Calculated properties

[r²SCAN] La8RhPt5 (space group I-4): ⟨V_Bader⟩(La) = 23.2 Å³, ⟨V_Bader⟩(Rh) = 30.5 Å³, ⟨V_Bader⟩(Pt) = 32.8 Å³
[r²SCAN] TiCdNa2F8 (space group #65): valence-band separation E_v1 − E_v2 = 0.34 eV
[r²SCAN] Sr4Mg3Al (space group P4/mmm): electric field gradient V_zz at Al = -0.76 ×10²¹ V/m², (V_xx − V_yy)/V_zz at the Al site = 0.00, unsigned quadrupole coupling constant (QCC) of Al = 2.70 MHz, highest Al NQR frequency = 0.810 MHz
[r2SCAN+rVV10] amorphous Ge20Sb15Te37Se28 (remark: a learned potential made the glass; its conductivities tend to be high): Cahill-Pohl lower limit to the thermal conductivity at 300 K = 0.24 W m⁻¹ K⁻¹, high-temperature limit of the Cahill-Pohl minimum thermal conductivity = 0.24 W m⁻¹ K⁻¹, compressional wave velocity = 2.18 km/s, shear wave velocity = 1.16 km/s
[r²SCAN] Zr2Hf2RbN5 (space group #194): formation energy per atom = -1.7 eV per atom
[r2SCAN+rVV10] I-42d SiO2(100) on Fm-3m Al(100) (remark: an idealized interface; this method failed its lab check): relaxed-ion interfacial 1/C = -2.2 m²/F, additional equivalent oxide thickness (EOT) including ionic relaxation = -0.7 Å
[HSE06] AgRb2F5 (space group #123): max. abs. magnetic moment per Ag atom (within atomic spheres) = 0.92 μ_B, max. abs. magnetic moment per F atom (within atomic spheres) = 0.18 μ_B
[HSE06 + spin-orbit coupling] InP/InxGa1−xP (x = 0.75) heterojunction on InP(001): barrier height for electrons going from InP to In0.75Ga0.25P = 0.043 eV, barrier height for holes going from InP to In0.75Ga0.25P = -0.090 eV, calculated bandgap of InP = 1.384 eV, calculated bandgap of In0.75Ga0.25P = 1.337 eV
[r²SCAN] In2Mg4N (space group #141): distance between the nearest magnesium and nitrogen atoms = 2.12 Å, In–In nearest-neighbor distance = 2.96 Å
[HSE06] bixbyite Sc2O3, substitutional N on the O site neighboring substitutional F on the O site (N_O–F_O) (remark: the host may rearrange around F_O–N_O(+5)): E_b for (F_O-N_O)^5+ from F_O^+ + N_O^4+ (positive means attraction) = -0.97 eV
[r²SCAN] Mg3Pd7P4 (space group C2/m): interband contribution to ε_2 at 3 eV = 11, interband contribution to ε_2 at 5 eV = 6.2
[r²SCAN] Sn2InLa9 (space group #123): net magnetic moment μ = 0.2 μB/atom